First-principles data

formula & space group & method & result \\
\hline
Ag2SnWO6 & R3 & HSE06 & unit-cell volume (hexagonal axes, 30 atoms) 417.7 Å³ \\
Zn3SnO & Pm-3m & r2SCAN+rVV10 & unit-cell volume 77.46 Å³; number of atoms in the cell 5; volume per atom 15.49 Å³ \\